cubic MnCo in Pm-3m, no. 221
functional: r²SCAN
formation energy: -0.12 eV/atom

hexagonal ScZr₂Ga₆ in P6/mmm, no. 191
functional: r²SCAN
formation energy: -0.58 eV/atom

orthorhombic Ba₂Ag in Amm2, no. 38
functional: r²SCAN
formation energy: -0.12 eV/atom

tetragonal MgZrCu in P4/nmm, no. 129
functional: r²SCAN
formation energy: -0.11 eV/atom

Na2Gd2Ti3O10 in I4/mmm
functional: r²SCAN
formation energy: -3.21 eV/atom

rhombohedral V₂ZnC in R3m, no. 160
functional: r²SCAN
formation energy: -0.41 eV/atom

SrCu2O4 in I41/a
functional: SevenNet-0 (machine-learned potential)
formation energy: -1.30 eV/atom

orthorhombic Hf₅ZrRu₆ in Cmmm, no. 65
functional: r²SCAN
formation energy: -0.84 eV/atom